Within rev-vdW-DF2, orthorhombic CuGeO₃ in Pmma is found to have a unit cell volume of 121.1 Å³ and a number of formula units Z of 2.

Within DFT (r2SCAN), CaPt2Be2 in I4/mmm is found to have a cell volume V (10 atoms) of 155.7 Å³.

Within DFT-PBE, AlGa₅P₆ in P3m1 is found to have a unit-cell volume (12 atoms) of 250.4 Å³.

Al₂PdLu in Cmcm was studied in DFT-PBEsol, where its unit cell volume equals 285.9 Å³, its number of formula units Z equals 4 and its volume per atom equals 17.87 Å³.

CoTa in Cmcm was studied in MACE-MPA-0 (machine-learned potential), where its volume of the unit cell equals 113.9 Å³ and its number of formula units Z equals 4.

Within DFT-PBEsol, Mg₄AsBr₄Cl in P6̄ is found to have a volume of the unit cell (Z = 1) of 274.7 Å³.

IrO3 in P6322 was studied in DFT (r2SCAN), where its conventional cell volume (Z = 2) equals 83.68 Å³.

Within MACE-MPA-0 (machine-learned potential), SnGeS₂ in Cm is found to have a volume of the conventional unit cell of 185.9 Å³ and a number of atoms in the cell of 8.

Within hybrid DFT (HSE06), BaB2O4 in R3c is found to have a unit cell volume (hexagonal axes, 126 atoms) of 1765 Å³.

CuMgSb in P6₃mc was studied in PET-OMat-S (machine-learned potential), where its volume of the conventional unit cell equals 119.9 Å³, its number of atoms in the cell equals 6 and its volume per atom equals 19.99 Å³.

Sn₆CrGe₆Te₁₃ in P1 was studied in DFT (r2SCAN), where its volume of the conventional unit cell equals 803.7 Å³ and its number of atoms in the cell equals 26.

Within r²SCAN+rVV10, Ag2ZnSnSe3S in Cm is found to have a cell volume of 399.5 Å³, a number of formula units Z of 2 and a volume per atom of 24.97 Å³.

VO2 in Pca21 was studied in hybrid DFT (HSE06), where its unit cell volume equals 116.2 Å³ and its number of formula units Z equals 4.

Ag₂NaCsSe₂ in P3̄m1 was studied in r²SCAN+rVV10, where its volume of the unit cell equals 156.5 Å³ and its number of formula units Z equals 1.

Within DFT (r2SCAN), AlGdO₃ in R3̄c is found to have a volume of the conventional unit cell (hexagonal axes, Z = 6) of 308.7 Å³ and a volume per atom of 10.29 Å³.

Within r²SCAN+U, KLiPuBr6 in P-31c is found to have a volume of the unit cell of 631.6 Å³, a number of atoms in the cell of 18 and a volume per atom of 35.09 Å³.

GaTlSe₂ in I4/mcm was studied in hybrid DFT (HSE06), where its cell volume (Z = 4) equals 431.7 Å³ and its volume per atom equals 26.98 Å³.

Within DFT-PBEsol, TiZrSi₄ in C2/m is found to have a volume of the unit cell of 180.1 Å³, a number of atoms in the cell of 12 and a volume per atom of 15.01 Å³.

Within r²SCAN+U, FeLaO₃ in P31c is found to have a conventional cell volume (20 atoms) of 255.0 Å³.

AlGeS in R3̄m was studied in PET-OMat-S+D3(BJ) (machine-learned potential), where its volume of the conventional unit cell (hexagonal axes) equals 392.5 Å³ and its number of formula units Z equals 6.

Within PET-OMat-S (machine-learned potential), InGaAs2 in I-42d is found to have a cell volume V (16 atoms) of 425.3 Å³.

Within PET-OMat-S (machine-learned potential), Ni₃Co₃Ru in R3m is found to have a unit-cell volume (hexagonal axes) of 239.3 Å³ and a number of formula units Z of 3.

Cu₈S₇Se in P3m1 was studied in DFT (LDA), where its cell volume V equals 267.5 Å³ and its number of formula units Z equals 1.

Ni₈P in I4/mmm was studied in DFT (r2SCAN), where its unit cell volume (18 atoms) equals 187.4 Å³.

Within DFT-PBEsol, Al₈CuPtIr₂ in C222 is found to have a unit cell volume of 373.3 Å³ and a number of atoms in the cell of 24.

Within r²SCAN+U, paraelectric hexagonal ScMnO₃ is found to have a unit cell volume of 111.0 Å³ and a number of atoms in the cell of 10.

Within GFN1-xTB (tight binding), MoWSe₄ in P6̄m2 is found to have a cell volume V of 116.1 Å³ and a number of formula units Z of 1.

TiPd₆BaSe₂S₆ in R3̄ was studied in DFT (r2SCAN), where its cell volume (hexagonal axes) equals 923.0 Å³, its number of formula units Z equals 3 and its volume per atom equals 19.23 Å³.

Cr₂YSiP in I4mm was studied in r²SCAN+rVV10 (remark: not the ground state), where its cell volume V (Z = 2) equals 159.8 Å³ and its volume per atom equals 15.98 Å³.

Ga₄Cr₈CN₃ in P6₃/mmc was studied in DFT (r2SCAN), where its unit cell volume (32 atoms) equals 375.7 Å³.

Ag₂TeO₂F₄ in Pbcn was studied in DFT (r2SCAN), where its cell volume V (36 atoms) equals 545.0 Å³.

Sr2TiNbO6 in P4/mmm was studied in DFT-PBEsol, where its unit cell volume equals 124.4 Å³ and its number of atoms in the cell equals 10.